Calculations on RbAg3GeS4 in P21/m with r2SCAN+rVV10 yield a calculated band gap of 1.59 eV.